Simulation summary

Compound & Symmetry & System & Theory & In surface-atom displacement along the outward normal, referenced to the slab center [Å] \\
\hline
tetragonal Ca5Pd2In & I4/mcm & (0 0 1) surface, half a plane of In termination above 2 Ca & DFT (r2SCAN) & -0.28 \\